Calculated properties

1. Ba4SbTe2I (I4/mmm): LAK cell volume 742.6 Å³, number of atoms in the cell 16, volume per atom 46.41 Å³
2. Ta₂Pt₄Ni₃ (C2/m): DFT-PBEsol unit cell volume 249.9 Å³, number of formula units Z 2, volume per atom 13.88 Å³
3. InNb₆Se₂S₆ (P3̄): r2SCAN+rVV10 volume of the unit cell 285.2 Å³, number of formula units Z 1, volume per atom 19.01 Å³
4. LiAuF₂ (P6₃/mmc): DFT-r2SCAN unit cell volume (8 atoms) 95.44 Å³